Calculated properties

compound & space group & theory & result \\
\hline
trigonal ordered Mg$_{0.375}$Cd$_{0.125}$Zn$_{0.5}$O & No. 156 & PBEsol & unit cell volume (16 atoms) 197.5 Å³ \\
tetragonal Au$_{2}$In$_{4}$Sn & No. 107 & PBEsol & volume of the unit cell 316.5 Å³; number of atoms in the cell 14 \\
orthorhombic Ba$_{2}$O$_{5}$ScY & No. 36 & r2SCAN & conventional cell volume 595.8 Å³; number of atoms in the cell 36; volume per atom 16.55 Å³ \\
orthorhombic Ga$_{2}$MgN$_{4}$Si & No. 25 & PBEsol & unit-cell volume (8 atoms) 88.73 Å³ \\
monoclinic NbS$_{4}$Sn & No. 10 & r²SCAN+D3(BJ) & cell volume 130.8 Å³; number of formula units Z 1 \\
CaF2-type NiSi$_{2}$ & - & r2SCAN & volume of the conventional unit cell (Z = 4) 156.2 Å³ \\
tetragonal Ba$_{4}$F$_{10}$Sr & No. 87 & r2SCAN & cell volume V 571.5 Å³; number of formula units Z 2 \\
orthorhombic BaLa$_{4}$Sb$_{5}$ & No. 71 & r²SCAN+rVV10 & volume of the conventional unit cell 725.6 Å³; number of formula units Z 2 \\
tetragonal Al$_{3}$B$_{2}$Li$_{5}$Te$_{10}$ & No. 82 & B3LYP & cell volume (80 atoms) 2272 Å³ \\
monoclinic CoGeS$_{4}$ & No. 10 & r²SCAN+rVV10 & unit cell volume (6 atoms) 100.1 Å³ \\
hexagonal In$_{3}$O$_{6}$Sc & No. 187 & SevenNet-l3i5 (machine-learned potential) & unit cell volume (Z = 1) 136.5 Å³; volume per atom 13.65 Å³ \\
orthorhombic Rh$_{4}$TaTi$_{3}$ & No. 51 & r2SCAN & volume of the conventional unit cell (Z = 2) 240.8 Å³; volume per atom 15.05 Å³ \\
Sn5MgO6 & Pm & PBE+D3(BJ) & cell volume V (Z = 1) 209.5 Å³; volume per atom 17.46 Å³ \\
monoclinic AlAs$_{6}$Ga$_{6}$InP$_{2}$ & No. 8 & GFN1-xTB (tight binding) & unit cell volume 750.1 Å³; number of formula units Z 2; volume per atom 23.44 Å³ \\
tetragonal Te$_{4}$TiZn$_{2}$ & No. 123 & r²SCAN+rVV10 & volume of the conventional unit cell (Z = 1) 182.6 Å³ \\
Ba2LaTaO6 & Pmm2 & PBEsol & volume of the unit cell 177.0 Å³; number of atoms in the cell 10 \\
cubic Ag$_{2}$BeCl$_{4}$ & No. 227 & PBE0 & unit cell volume (Z = 8) 1186 Å³ \\
tetragonal C$_{2}$NbSi & No. 115 & LAK & unit cell volume 50.87 Å³; number of atoms in the cell 4; volume per atom 12.72 Å³ \\
WV2 & I41/amd & SevenNet-0 (machine-learned potential) & cell volume V 171.0 Å³; number of formula units Z 4; volume per atom 14.25 Å³ \\
rhombohedral PbSSnTe & No. 160 & PBEsol & unit cell volume (hexagonal axes, 12 atoms) 336.6 Å³ \\
monoclinic Pt$_{2}$Se$_{6}$Zr & No. 12 & HSE06+D3 & unit cell volume 412.4 Å³; number of atoms in the cell 18 \\
monoclinic Sn$_{5}$SrTe$_{6}$ & No. 12 & SevenNet-0 (machine-learned potential) & unit cell volume 819.6 Å³; number of atoms in the cell 24; volume per atom 34.15 Å³ \\
orthorhombic Al$_{5}$InP$_{6}$ & No. 21 & PBEsol & conventional cell volume (24 atoms) 508.3 Å³ \\
orthorhombic CCr$_{2}$Lu$_{2}$Si$_{2}$ & No. 69 & r2SCAN & unit cell volume 425.5 Å³; number of formula units Z 4; volume per atom 15.20 Å³ \\
orthorhombic RuW & No. 74 & PBEsol & conventional cell volume (Z = 4) 118.7 Å³ \\
tetragonal Co$_{4}$Hf$_{6}$MoW & No. 139 & PET-OMat-S (machine-learned potential) & volume of the conventional unit cell 398.3 Å³; number of formula units Z 2 \\
TaPd7 & Fm-3m & PET-MAD-S 1.6 (machine-learned potential) & unit cell volume (Z = 4) 484.8 Å³ \\
AgCu5S4 & P-4 & r2SCAN & unit-cell volume 160.9 Å³; number of formula units Z 1 \\
tetragonal Al$_{5}$Co$_{4}$Pt & No. 123 & MACE-MPA-0 (machine-learned potential) & unit cell volume 121.7 Å³; number of formula units Z 1; volume per atom 12.17 Å³ \\
tetragonal Al$_{2}$Ta$_{3}$ & No. 127 & r2SCAN & cell volume 167.5 Å³; number of atoms in the cell 10 \\
cubic SiY$_{3}$ & No. 221 & mBEEF & unit-cell volume (Z = 1) 101.4 Å³ \\
tetragonal AgHg$_{2}$InSe$_{4}$ & No. 121 & LC-ωPBE & cell volume (16 atoms) 438.7 Å³ \\